Task: estimate the r2SCAN meta-GGA result for ZrPdKF7 (space group Pnna, No. 52).
Answer: unit cell volume (Z = 4) 577.2 Å³ and volume per atom 14.43 Å³

Q: What does GGA-PBEsol give for Ta4SnC2P (space group P-6m2)?
A: The unit cell volume is 114.6 Å³ and the number of formula units Z is 1.

Task: estimate the r2SCAN+rVV10 result for Sr2PaN3 (space group Fddd).
Answer: unit cell volume 1647 Å³ and number of atoms in the cell 96

Task: estimate the r2SCAN meta-GGA result for zinc fluoride (ZnF2) (space group I4_1/amd, No. 141).
Answer: unit cell volume (Z = 4) 153.4 Å³ and volume per atom 12.78 Å³

Task: estimate the GGA-PBEsol result for InScN2 (space group P3m1, No. 156).
Answer: unit cell volume 58.78 Å³ and number of formula units Z 1

Task: estimate the HSE06 hybrid DFT result for rhombohedral antimony telluride.
Answer: unit cell volume (hexagonal axes) 511.5 Å³ and number of formula units Z 3

Task: estimate the r2SCAN meta-GGA result for Nb4Ga3Al (space group Pmm2).
Answer: unit cell volume 132.3 Å³ and number of formula units Z 1

Task: estimate the PET-OMat-S (machine-learned potential) result for Sn2Fe2Ho (space group I4/mmm, No. 139).
Answer: unit cell volume 202.6 Å³ and number of formula units Z 2

Task: estimate the SevenNet-0 (machine-learned potential) result for Ni5CoFe2 (space group Pmmm, No. 47).
Answer: unit cell volume (8 atoms) 88.44 Å³ and volume per atom 11.05 Å³

Task: estimate the r2SCAN meta-GGA result for Heusler Ru2AlTi (space group Fm-3m, No. 225).
Answer: unit cell volume 222.2 Å³ and number of formula units Z 4

Task: estimate the r2SCAN meta-GGA result for Al2FeMn (space group I4/mmm, No. 139).
Answer: unit cell volume (Z = 2) 107.0 Å³

Q: What does r2SCAN meta-GGA give for Zn2Pt5Pd4 (space group C2/m, No. 12)?
A: The unit cell volume (Z = 2) is 324.9 Å³ and the volume per atom is 14.77 Å³.

Task: estimate the PET-OMAD-S (machine-learned potential) result for Ti3HfO8 (space group C222, No. 21).
Answer: unit cell volume 286.6 Å³ and number of atoms in the cell 24

Task: estimate the GGA-PBEsol result for KRb3Sr4BiAs3 (space group I4mm).
Answer: unit cell volume 963.4 Å³, number of atoms in the cell 24 and volume per atom 40.14 Å³

Q: What does MACE-MPA-0 (machine-learned potential) give for Al2Ti (space group P2_1/m, No. 11)?
A: The unit cell volume (Z = 2) is 95.59 Å³.

Task: estimate the MACE-MPA-0 (machine-learned potential) result for MoWO4 (space group Cmmm, No. 65) (remark: doubtful: it relaxed to a cell whose proportions differ from the given one's by over 8%).
Answer: unit cell volume 150.8 Å³ and number of formula units Z 2

Task: estimate the r2SCAN+rVV10 result for Tl3SiTe3 (space group P-1, No. 2).
Answer: unit cell volume (Z = 4) 933.2 Å³ and volume per atom 33.33 Å³

Q: What does r2SCAN meta-GGA give for Sn2GeSiO8 (space group Cmm2, No. 35)?
A: The unit cell volume is 245.4 Å³ and the number of formula units Z is 2.

Q: What does GGA-PBE give for GaSrLiP2 (space group P2_1/c, No. 14)?
A: The unit cell volume is 427.8 Å³, the number of atoms in the cell is 20 and the volume per atom is 21.39 Å³.

Task: estimate the PET-OMAD-S (machine-learned potential) result for GaInSc2N4 (space group R3m, No. 160).
Answer: unit cell volume (hexagonal axes) 265.6 Å³ and number of formula units Z 3

Q: What does r2SCAN meta-GGA give for VCuBaS3 (space group Cmcm, No. 63)?
A: The unit cell volume is 484.3 Å³ and the number of formula units Z is 4.

Task: estimate the r2SCAN meta-GGA result for SnCd2GeAs4 (space group P-42m, No. 111).
Answer: unit cell volume 215.1 Å³ and number of atoms in the cell 8

Q: What does r2SCAN+rVV10 give for MoScSbO6 (space group P-1, No. 2)?
A: The unit cell volume is 227.9 Å³ and the number of formula units Z is 2.

Q: What does rev-vdW-DF2 give for Ta2PtS4Se2 (space group C2/m, No. 12)?
A: The unit cell volume (18 atoms) is 363.8 Å³ and the volume per atom is 20.21 Å³.

Task: estimate the r2SCAN meta-GGA result for rocksalt scandium nitride (space group Fm-3m, No. 225).
Answer: unit cell volume (8 atoms) 90.96 Å³

Task: estimate the r2SCAN+rVV10 result for bismuth sulfide (Bi2S3) (space group Ia-3, No. 206).
Answer: unit cell volume (80 atoms) 2207 Å³

Q: What does GGA-PBEsol give for Ge5STe4 (space group I4/mmm)?
A: The unit cell volume is 490.8 Å³ and the number of formula units Z is 2.

Q: What does MACE-MPA-0 (machine-learned potential) give for NiCa4 (space group Pm-3m, No. 221)?
A: The unit cell volume is 175.8 Å³ and the number of formula units Z is 1.

Task: estimate the MACE-MPA-0 (machine-learned potential) result for Al2AuTi3Hf3 (space group Amm2, No. 38).
Answer: unit cell volume (Z = 2) 337.4 Å³ and volume per atom 18.74 Å³

Task: estimate the MEAM (force field) result for Fe2CoNi (space group I4/mmm) (remark: doubtful: it relaxed to a cell whose proportions differ from the given one's by over 8%).
Answer: unit cell volume (8 atoms) 92.25 Å³

Q: What does MACE-MPA-0 (machine-learned potential) give for lead metatantalate (PbTa2O6) (space group P4/mmm, No. 123)?
A: The unit cell volume is 128.7 Å³ and the number of atoms in the cell is 9.

Q: What does r2SCAN meta-GGA give for Sc4SbTeSe2 (space group P2/m, No. 10)?
A: The unit cell volume (8 atoms) is 182.5 Å³ and the volume per atom is 22.81 Å³.